First-principles data

| crystal | symmetry | theory | remark | result |
|---|---|---|---|---|
| Co3Cu5 | P4/mmm | DFT (PBEsol) | - | total magnetic moment 4.74 μB per formula unit |
| MnF<sub>4</sub> | P2<sub>1</sub>/c | r2SCAN+U+rVV10 | - | total magnetic moment 0.00 μB/formula unit |
| Ni<sub>2</sub>Fe | P2/m | DFT (PBEsol) | - | magnetic moment 3.85 μB per formula unit |
| V<sub>5</sub>P<sub>2</sub>N | Pbam | r2SCAN meta-GGA | - | magnetic moment 0.00 μB per formula unit |
| Tl<sub>2</sub>AgAuS<sub>2</sub> | P-1 | optB86b-vdW | - | net magnetic moment 0.00 μB per formula unit |
| Cd<sub>2</sub>FeO<sub>4</sub> | Pbam | r2SCAN+U | - | magnetic moment per formula unit 4.00 μB |
| Zr<sub>3</sub>GeO<sub>8</sub> | I-42m | r2SCAN meta-GGA | - | net moment 0.00 μB per formula unit |
| LaYAu<sub>2</sub> | Amm2 | r2SCAN meta-GGA | - | net magnetic moment 0.00 μB/formula unit |
| Al<sub>2</sub>CTe | Pna2<sub>1</sub> | r2SCANh | - | total magnetic moment 0.00 μB per formula unit |
| Nb3CoC4 | Pm-3m | r2SCAN+rVV10 | another spin order may be lower | magnetic moment 1.20 μB per formula unit |
| BaFe2In9 | P6/mmm | r2SCAN meta-GGA | - | total spin moment per formula unit 0.00 μB |
| ZrVN<sub>2</sub> | Imm2 | revPBE | another spin order may be lower | magnetic moment 0.85 μB per formula unit |
| Cs4Cu5Al3F24 | C2/m | r2SCAN+U | the magnetic order is undecided | total magnetic moment per formula unit 2.00 μB |
| TiWC<sub>2</sub> | P4/mmm | r2SCAN meta-GGA | - | net magnetic moment 0.00 μB/formula unit |
| DyCuOTe | P4/nmm | HSE06 hybrid DFT | other calculations of this phase find no net moment | total spin moment 5.0 μB per formula unit |
| SnNbF<sub>6</sub> | I4/m | r2SCAN+rVV10 | - | net magnetic moment 0.00 μB per formula unit |